DFT results

crystal & space group & case & method & remark & result \\
\hline
trigonal Sb3SeBr7 & P3m1, trigonal & - & r2SCAN+rVV10 & - & hole eff. mass (ab plane) 2.0 m₀; hole effective mass along [001] 8.4 m₀ \\
Hf3ZrC2Sb2 & P3m1 & - & r²SCAN & - & single-crystal elastic constant C11 196 GPa; single-crystal elastic constant C12 133 GPa; single-crystal elastic constant C13 109 GPa; single-crystal elastic constant C33 263 GPa; single-crystal elastic constant C44 113 GPa; single-crystal elastic constant C14 -0.5 GPa \\
tetragonal YbCuSb2 & P4/nmm, tetragonal & - & r²SCAN & - & R at λ = 450 nm 36 %; R at λ = 550 nm 38 %; R at λ = 633 nm 58 %; R at λ = 650 nm 59 % \\
tetragonal PuAm4O10 & I4/mmm, tetragonal & - & HSE & - & calculated E_g^dir 1.08 eV \\
rhombohedral Sb3AsS6 & R3m, rhombohedral & - & r2SCAN+rVV10 & - & calculated band gap 0.42 eV \\
orthorhombic Cr3Ni5 & Cmmm, orthorhombic & - & r²SCAN & - & CIELAB lightness L* 82; a* coordinate in CIELAB color space -3; b* value -2; chroma C* 4 \\
Sc2Sn3Br12 & P21/m & In on Sn's site & r2SCAN+rVV10, against HSE06's band edges & - & donor ionisation energy (E_C − E_D) 1.69 eV; acceptor ionisation energy (E_A − E_V) 1.67 eV; deepest defect energy level (above the VBM or below the CBM, whichever is closer) 1.67 eV \\
TiTaC2 & R-3m & (10-14) surface, slab: large & the study of adsorption in BEEF-vdW (on RPBE's structures) & - & BEEF-vdW ensemble uncertainty in the H adsorption energy 0.10 eV \\
monoclinic ZnPbSn2Te4 & P2/m, monoclinic & - & PET-OMAD-S (machine-learned potential) & - & volume 29.4 Å3/atom \\
Ag5CrBr8 & Cmmm & - & r2SCAN+U+rVV10 & - & Ag 4d PDOS per atom integrated over occupied states 9.9; centre of gravity of the occupied Ag 4d states with respect to the top of the valence band -2.69 eV; Cr 3d PDOS per atom integrated over occupied states 4.5; centre of gravity of the occupied Cr 3d states with respect to the top of the valence band -3.51 eV; Br 4p PDOS per atom integrated over occupied states 5.5; centre of gravity of the occupied Br 4p states with respect to the top of the valence band -3.25 eV \\
tetragonal Cs2Sr2AsBi & P4mm, tetragonal & tin incorporated on the bismuth sublattice, on 1 of 4 sublattice sites & MS0 & - & calculated width of the largest electronic gap close to E_F 0.830 eV; calculated HOMO-LUMO gap 0.000 eV \\
monoclinic CsRbNiCl4 & P2_1/m, monoclinic & - & r2SCAN+U+rVV10 & - & E_hull 67 meV/atom; density 3.29 g cm⁻³ \\
Mg6CdZnO8 & P4/mmm & - & r²SCAN & - & 1D u_rms(Mg) at 298 K 0.070 Å; 1D u_rms(Cd) at 298 K 0.061 Å; 1D u_rms(Zn) at 298 K 0.073 Å; 1D u_rms(O) at 298 K 0.071 Å \\
amorphous Zr51Al37La12 oxide & - & - & r2SCAN+rVV10 & a learned potential made the glass; this method failed its lab check; its conductivities tend to be low & Allen-Feldman thermal conductivity at room temperature 0.980 W/m-K; coefficient of thermal diffusivity at room temperature 0.408 mm²/s \\
tetragonal Mg3TaPd12 & P4/mmm, tetragonal & - & r²SCAN & - & average interband contribution to Im(ε) in the 800–2500 nm range 42 \\
monoclinic Sr3Pd4Zn2 & C2/m, monoclinic & - & r²SCAN & - & Sr-4d N(E_F) per eV per Sr atom 0.46; Pd-4d N(E_F) per eV per Pd atom 0.17; Zn-3d N(E_F) per eV per Zn atom 0.009 \\
rhombohedral Y8C3NS4 & R-3m, rhombohedral & - & r²SCAN & - & superconducting T_c for a Coulomb pseudopotential of 0.10 0.00 K; superconducting T_c for a Coulomb pseudopotential of 0.16 0.00 K \\
tetragonal MgZnS2 (100) surface & P-4m2, tetragonal & outermost layer MgS, subsurface ZnS, from the bulk band edges & HSE & - & surface ionization potential (IP) 6.67 eV \\
tetragonal MgGaAlSe4 & I-4, tetragonal & - & r2SCAN+rVV10 & - & E_hull 1 meV/atom; cohesive energy E_c 3.81 eV atom⁻¹; density 4.12 g cm⁻³ \\
Ba2AuN2 & C2/c & - & r²SCAN & - & volume 24.8 Å3/atom \\
GaTeI & P-1 & - & rVV10 & - & volume 35.6 Å3/atom \\
wurtzite gallium mononitride & - & cobalt diffusing interstitially, 2+ charge state, unpaired electrons: 3 & RPA+ on r2SCAN's orbitals & this method missed its lab check & diffusion barrier in the (0 0 1) plane 1.33 eV \\
BiAl0.75Lu0.25O3/KNb0.25Sb0.75O3 heterojunction grown on BiAl0.75Lu0.25O3(001) & - & - & a dielectric-dependent hybrid+SOC & - & valence band offset ΔE_v (positive if lower in the second layer) 1.16 eV; calculated band gap of the first layer 3.15 eV; calculated band gap of the second layer 3.83 eV \\
La3CuSnSe7 & P63 & N on Se's site, site 2b at 1/3 2/3 0.19 & r2SCAN+rVV10 with HSE06 band edges & further charges may be stable & number of unpaired electrons in the 0 charge state 1; number of unpaired electrons in the -1 charge state 0.00 \\